Simulation summary

DFT (LDA) predicts that Ba2CaPbS4 [P2/m] has a unit cell volume (Z = 1) of 216.7 Å³. MACE-MPA-0 (machine-learned potential) predicts that α-Fe2O3 [R-3c] has a unit cell volume (hexagonal axes, 30 atoms) of 327.2 Å³. HSE06+D3(BJ) gives monoclinic niobium(IV) selenide (NbSe2) [C2/m] a unit cell volume (Z = 2) of 119.2 Å³. DFT-PBEsol predicts that tetragonal Cu4MnSc5 [P4/mmm] has a unit cell volume of 163.2 Å³, a number of atoms in the cell of 10 and a volume per atom of 16.32 Å³. PET-OMat-S (machine-learned potential) predicts that SnGe [P63/mmc] has a unit cell volume of 101.5 Å³, a number of atoms in the cell of 4 and a volume per atom of 25.37 Å³. r²SCAN+U predicts that Mn4Sb2O9 [P-3c1] has a unit cell volume of 355.2 Å³ and a number of formula units Z of 2. GFN1-xTB (tight binding) gives orthorhombic Co3Ni2Si10 [Immm] a unit cell volume of 421.8 Å³ and a number of formula units Z of 2. OFR2 predicts that trigonal Cl6LiRbSn [P312] has a unit cell volume of 260.3 Å³, a number of atoms in the cell of 9 and a volume per atom of 28.92 Å³. MACE-MPA-0 (machine-learned potential) predicts that SiC [P-6m2] has a unit cell volume of 43.74 Å³ and a number of atoms in the cell of 4. DFT (LDA) predicts that cubic RuTh [Pm-3m] has a unit cell volume of 42.08 Å³ and a number of atoms in the cell of 2. DFT-PBEsol gives tetragonal AuHf2Rh2 [P4/mbm] a unit cell volume (10 atoms) of 172.9 Å³ and a volume per atom of 17.29 Å³. DFT-r2SCAN predicts that tetragonal Al2Ta3 [P4/mbm] has a unit cell volume of 167.5 Å³ and a number of atoms in the cell of 10. PET-OMAD-S (machine-learned potential) gives Ni5Zn2Al3 [P4/mmm] a unit cell volume of 116.3 Å³ and a number of atoms in the cell of 10. DFT-PBEsol predicts that orthorhombic Al5P3Sb2 [Imm2] has a unit cell volume of 472.1 Å³, a number of formula units Z of 2 and a volume per atom of 23.60 Å³. DFT-r2SCAN gives trigonal Ag37Bi2 [P-3] a unit cell volume of 699.3 Å³ and a number of formula units Z of 1. DFT-HSE06 gives rhombohedral cesium hexabromotungstate(V) (CsWBr6) [R-3m] a unit cell volume (hexagonal axes) of 902.8 Å³ and a number of formula units Z of 3.